| crystal | space group | functional | calculated band gap [eV] |
|---|---|---|---|
| Mo4WTa | Cmmm | HSE12s | 0.0 |
| Bi4Pd3Ce3 | I-43d | AM05 | 0.2 |